{"formula": "Ba2La4O18Ti5", "sg": "R3m", "xc": "r2SCAN", "closest Ti–O contact distance [angstrom]": 1.83, "closest La–O contact distance [angstrom]": 2.49, "closest Ba–O contact distance [angstrom]": 2.68}
{"formula": "AsSn2Te", "sg": "R-3m", "xc": "r2SCAN+rVV10", "closest Sn–As contact distance [angstrom]": 2.89, "closest Sn–Te contact distance [angstrom]": 3.13}
{"formula": "Li5O5Rh", "sg": "C2/m", "xc": "r2SCAN", "closest Li–O contact distance [angstrom]": 1.93, "closest Rh–O contact distance [angstrom]": 1.94}
{"formula": "B2CaPt7Sr2", "sg": "R-3m", "xc": "r2SCAN", "closest Pt–B contact distance [angstrom]": 2.16, "first-neighbor distance r(Pt–Pt) [angstrom]": 2.75, "closest Ca–Pt contact distance [angstrom]": 3.15, "closest Sr–Pt contact distance [angstrom]": 3.25}
{"formula": "C4H6O2N2", "sg": "P21/c", "xc": "r2SCAN+rVV10", "closest H–N contact distance [angstrom]": 1.03, "closest C–H contact distance [angstrom]": 1.09, "closest C–O contact distance [angstrom]": 1.25}
{"formula": "AuF6Na", "sg": "R-3", "xc": "r2SCAN", "closest Au–F contact distance [angstrom]": 1.91, "closest Na–F contact distance [angstrom]": 2.30}
{"formula": "CoPd2Te6", "sg": "C2/m", "xc": "r2SCAN+rVV10", "closest Co–Te contact distance [angstrom]": 2.54, "closest Pd–Te contact distance [angstrom]": 2.69}
{"formula": "Mo3TaW8", "sg": "C2/m", "xc": "r2SCAN", "first-neighbor distance r(W–W) [angstrom]": 2.72, "closest W–Mo contact distance [angstrom]": 2.73, "closest Ta–W contact distance [angstrom]": 2.76}
{"formula": "ordered Sr0.2Ca0.8Mg", "sg": "P4/mmm", "xc": "r2SCAN", "closest Ca–Mg contact distance [angstrom]": 3.42, "closest Sr–Mg contact distance [angstrom]": 3.63}
{"formula": "CaMg3O4", "sg": "Pmmm", "xc": "r2SCAN", "closest Mg–O contact distance [angstrom]": 2.08, "closest Ca–O contact distance [angstrom]": 2.21}
{"formula": "Cu2NaP2Rb3", "sg": "Pm", "xc": "r2SCAN+rVV10", "closest Cu–P contact distance [angstrom]": 2.21, "closest Na–P contact distance [angstrom]": 3.11, "closest Rb–P contact distance [angstrom]": 3.30, "closest Rb–Na contact distance [angstrom]": 3.37, "first-neighbor distance r(Rb–Rb) [angstrom]": 3.38}
{"formula": "O43Sr24Ta8", "sg": "P1", "xc": "r2SCAN", "closest Ta–O contact distance [angstrom]": 1.88, "closest Sr–O contact distance [angstrom]": 2.36}